Computed values

When Fr3(B12H12)Br (R-3m) is calculated with r2SCAN, the electron mass (in the ab plane) is 0.38 m_e and the electron mass (along c) is 0.44 m_e.
When AgInTeS4 (Imma) is calculated with r2SCAN, the electron mass (along b) is 0.17 m_e, the electron mass (along c) is 0.42 m_e and the electron mass (along a) is 0.48 m_e.
We ran r2SCAN+rVV10 on Zr3SBr7 (P3m1) and found that its electron mass (in the ab plane) is 6.7 m_e and its electron mass (along c) is 5.8 m_e.
When KIn(BF4)2 (P-3) is calculated with r2SCAN, the electron mass (in the ab plane) is 0.97 m_e and the electron mass (along c) is 0.78 m_e.
When B4TeO8 (C2/c) is calculated with r2SCAN, the electron mass (at 6° from c) is 2.1 m_e, the electron mass (at 6° from the normal to the bc plane) is 3.5 m_e and the electron mass (along b) is 28 m_e.
When valentinite (Sb2O3) is calculated with r2SCAN, the electron mass (along a) is 0.54 m_e, the electron mass (along b) is 0.55 m_e and the electron mass (along c) is 0.65 m_e.
When C7H6CuIN4 (C2) is calculated with r2SCAN+rVV10, the electron mass (along b) is 3.3 m_e.
When C12H15NO2 (P21) is calculated with r2SCAN+rVV10, the electron mass (along b) is 2.6 m_e, the electron mass (at 4° from a) is 4.1 m_e and the electron mass (at 4° from the normal to the ab plane) is 17 m_e.
When NASICON-type LiZr2(PO4)3 (R-3c) is calculated with r2SCAN, the electron mass (in the ab plane) is 5.4 m_e and the electron mass (along c) is 4.7 m_e.
When SrRuIrO6 (P312) is calculated with r2SCAN, the electron mass (in the ab plane) is 2.3 m_e and the electron mass (along c) is 44 m_e.
When Ba2CeCu2S5 (C2/m) is calculated with r2SCAN, the electron mass (along b) is 6.7 m_e.
We ran r2SCAN+rVV10 on C13H14N2O2 (P-1) and found that its electron mass (at 16° from b) is 7.5 m_e, its electron mass (at 3° from the normal to the bc plane) is 29 m_e and its electron mass (at 15° from the normal to the ab plane) is 34 m_e.